Calculated properties

When CB electrons in Pd4Sb4Ti3 in #121 is calculated with r2SCAN + SOC (remark: The undoped crystal's own electrons and holes change the coefficient by 10 μV/K or more up to 10¹⁸ per cm³ at 600 K and up to 10²⁰ at 900 K, and the second set's often at heavier doping and lower temperature too. Those values, of which some even have their sign reversed, hang on the gap, and on giving electrons and holes the same relaxation time), the thermopower S with 1e+18 carriers/cm³ at 300 K is -623 μV/K, the thermopower S with 1e+19 carriers/cm³ at 300 K is -426 μV/K, the thermopower S with 1e+20 carriers/cm³ at 300 K is -239 μV/K and the thermopower S with 1e+21 carriers/cm³ at 300 K is -96 μV/K. We ran r2SCAN+rVV10 on Na2PSe2S in C2/m and found that its conduction-band effective mass along the [101] axis is 0.45 m_e, its electron effective mass along b is 0.47 m_e and its electron m* at 6° relative to [10−1] is 2.0 m_e. When C10H22Cl2N2O4 in #2 is calculated with r2SCAN+rVV10, the Pugh's ductility index (B/G) is 3.11, the speed of sound (longitudinal) is 3.63 km s⁻¹, the transverse elastic wave velocity vt is 1.72 km s⁻¹, the average sound speed v_avg is 1.93 km s⁻¹, the Debye temperature TD is 276 K and the lower limit of lattice thermal conductivity is 0.90 W m⁻¹ K⁻¹. We ran Stillinger-Weber (force field) on Cd3STe2 in #44 and found that its mean atomic volume is 30.7 Å^3/atom.